hexagonal Zn(0001) on top of orthorhombic AlInN2(110) [wurtzite (10-10)] by r2SCAN+rVV10 -> shortest distance across 1.98 Å, interface dipole 0.337 eV
amorphous Si0.722N0.278:H (10 at.% H, mass density 2.243 g cm⁻³) by r2SCAN+rVV10 (remark: a learned potential made the glass; this method failed its lab check; its conductivities tend to be low) -> Allen-Feldman thermal conductivity (600 K) 0.784 W/(m K)
BeO3Zn2 [Imm2] by vdW-DF3-opt2 -> volume 10.0 Å³/atom
Ni2SbTe [P-3m1] by r2SCAN+rVV10 -> colour CIELAB (L*) 77, colour CIELAB (a*) 6, colour CIELAB (b*) 5, colour CIELAB (C*) 8
ordered Hf0.5Zr0.5O2 [Pc], fluorine-strontium pair (F_O–Sr_Hf), modeled as an ordered alloy by HSE06 (remark: the host may rearrange around F_O–Sr_Hf(+2); the host may rearrange around Sr_Hf(+1)) -> binding energy (positive if they attract) (F_O(+1) + Sr_Hf(+1) → F_O–Sr_Hf(+2)) 0.38 eV
Mg2NiO6W [R3], temperature: 300 K by r2SCAN+U -> lattice thermal conductivity within one 100 nm grain (a) 4.1 W/(m K), lattice thermal conductivity within one 100 nm grain (b) 4.1 W/(m K), lattice thermal conductivity within one 100 nm grain (c) 3.9 W/(m K)
CuBSeS [Cc], Se on B's site by HSE06 -> transition level above valence band (-2/-3) 2.32 eV, transition level below conduction band (-2/-3) 0.06 eV
C6H18MgN4O12S2 [P-1] by r2SCAN+rVV10 -> mean Bader charge (N) -0.80 e, mean Bader charge (H) 0.51 e, mean Bader charge (Mg) 1.78 e, mean Bader charge (C) 0.28 e, mean Bader charge (O) -1.36 e, mean Bader charge (S) 3.42 e
CsPrS2 [R-3m], phosphorus-on-sulfur substitution by r2SCAN+rVV10 with HSE06 band edges (remark: further charges may be stable) -> emission width at 300 K (electron capture at charge 0) 0.41 eV
BaAgScSe3 [P21/m], K on Ba's site, in the growth that favours it most by r2SCAN+rVV10 with HSE06 band edges -> formation energy with Fermi level in mid gap -0.25 eV
Pb2CdSnSe4 [P3m1] by optPBE-vdW -> mean electron effective mass 0.42 m_e
RuSiO5 [P4/nmm] by r2SCAN+rVV10 -> net magnetic moment 0.00 μB/atom